DFT results

* NbVRh₆ (space group P-6m2, #187): MACE-MPA-0 (machine-learned potential) volume of the conventional unit cell (Z = 1) 115.0 Å³
* MgCdSn₂O₆ (space group R3, #146): SevenNet-0 (machine-learned potential) volume of the conventional unit cell (hexagonal axes) 375.7 Å³, number of atoms in the cell 30
* MnFePd3Ni3 (space group P-4m2): SevenNet-0 (machine-learned potential) volume of the conventional unit cell (Z = 1) 104.7 Å³
* HfNF (space group F-43m, #216): GGA-PBEsol volume of the conventional unit cell (12 atoms) 134.7 Å³
* InB₄N₅ (space group Imm2, #44): r²SCAN volume of the conventional unit cell (20 atoms) 147.3 Å³, volume per atom 7.367 Å³
* ReSSe (space group P6₃mc, #186): PBE+D3(BJ) volume of the conventional unit cell 107.4 Å³, number of atoms in the cell 6
* α-GeTe (space group R3m, #160): r²SCAN volume of the conventional unit cell (hexagonal axes) 167.6 Å³, number of formula units Z 3, volume per atom 27.93 Å³
* RbRh₂P₂ (space group I4/mmm, #139): r2SCAN+rVV10 volume of the conventional unit cell 206.3 Å³, number of formula units Z 2
* LuSi (space group Cmcm, #63): vdW-DF-cx volume of the conventional unit cell (8 atoms) 156.3 Å³, volume per atom 19.54 Å³
* TiZrCN (space group R3m, #160): r2SCAN+SOC volume of the conventional unit cell (hexagonal axes) 134.5 Å³, number of formula units Z 3
* Cs₂SrMnI₄Br₂ (space group I4/mmm, #139): HSE volume of the conventional unit cell 862.5 Å³, number of atoms in the cell 20
* Rh (space group Fm-3m): SevenNet-0 (machine-learned potential) volume of the conventional unit cell 57.03 Å³, number of atoms in the cell 4